DFT results

Within r²SCAN, YZrAu$_{2}$ intermetallic (No. 38) is found to have a volume-normalized absorption cross section of a small nanosphere in water (400–700 nm) of 23 μm²/μm³ and a volume-normalized absorption cross section of a small nanosphere in water (700–1350 nm) of 5.6 μm²/μm³.

Within r²SCAN, BaPtZn$_{2}$ intermetallic (No. 166) is found to have a volume-normalized absorption cross section of a small nanosphere in water (400–700 nm) of 26 μm²/μm³ and a volume-normalized absorption cross section of a small nanosphere in water (700–1350 nm) of 5.9 μm²/μm³.